crystal, symmetry, theory, remark, total spin moment per formula unit [μB]
Tl4TiCrO6, No. 15, r2SCAN meta-GGA, another spin order may be lower, 3.01
C1b MnRhSb, -, DFT (PBEsol), -, 3.20
Sr2SnF6, No. 12, r2SCAN+rVV10, -, 0.00
Sr2F5, R3m, r2SCAN meta-GGA, the magnetic order is undecided, 1.00
K3FeS3, P21/c, r2SCAN+rVV10, -, 0.00
LiIn2Al3S8, No. 160, r2SCAN+rVV10, -, 0.00
LaMn2Sn2N, No. 65, r2SCAN meta-GGA, -, 0.00
PbBiO2Cl, No. 63, r2SCAN+rVV10, -, 0.00
NaPrPb, P63/mmc, r2SCAN meta-GGA, 4f moments left out, 0.00
InAlSb2, No. 115, r2SCAN+rVV10, -, 0.00
monoclinic Fe4Al13, -, vdW-DF2, -, 0.00
CsCr3O8, P-3m1, r2SCAN+U, -, 0.00
Ga3VO7, No. 160, r2SCAN meta-GGA, -, 0.00
Cu4MnNiGe2S8, No. 38, TM, another spin order may be lower, 6.00
TiFeNi6, P4/mmm, r2SCAN meta-GGA, -, 5.3
Bi2RuFeO6, No. 166, PBEsol+U, another spin order may be lower, 6.00
Mg2Fe3In, R-3m, HSE06 hybrid DFT, another spin order may be lower, 8.31
Zn2PCl, Pna21, r2SCAN+rVV10, -, 0.00
L12 Ni3Ge, No. 221, DFT (PBEsol), -, 0.00
Cs2Hg2CdGeTe6, No. 15, r2SCAN+rVV10, -, 0.00
GdO(OH) (gadolinium oxide hydroxide), No. 11, r2SCAN meta-GGA, -, 0.00
ThCr2Si2-type TlCo2S2, -, r2SCAN meta-GGA, -, 0.00
Ta10CoCu, C2/m, DFT-LDA, -, 0.4
Co3Ru3Ni2Cu6, Amm2, r2SCAN meta-GGA, doubtful: it relaxed to a cell whose proportions differ from the given one's by over 8%; another spin order may be lower, 11.57
Ni21Ga2B6, No. 225, r2SCAN meta-GGA, the magnetic order is undecided, 1.90
As2O3Te2Cl8, I41/amd, r2SCAN+rVV10, -, 0.00
Ag2BiCuSe4, I-4, DFT (PBEsol), -, 0.00
NdRhCuGe2, No. 119, r2SCAN meta-GGA, 4f moments left out, 0.00
Be2InNb6O11, P-3m1, r2SCAN meta-GGA, -, 0.00
Pb2CdO2Cl2, No. 12, r2SCAN+rVV10, -, 0.00
Fe6GaIn, No. 123, optB86b-vdW, another spin order may be lower, 13.96
RuV3O9, C2/c, PBE+U, another spin order may be lower, 1.00